DFT results

| Crystal | Space group | System | Functional | Surface energy [J/m^2] |
|---|---|---|---|---|
| AgGaS2 | I4/mcm | (321) surface plane | r²SCAN | 0.17 |